Simulation summary

| crystal | space group | functional | theoretical density [g cm⁻³] | energy above the lowest-energy combination of other phases [meV/atom] | energy of cohesion [eV/atom] |
|---|---|---|---|---|---|
| Zn5TeSe4 | I-4, tetragonal | r2SCAN+rVV10 | 5.45 | 10 | 2.93 |
| MnFeSe2 | R3m, rhombohedral | DFT (r2SCAN) | 4.70 | 79 | 3.83 |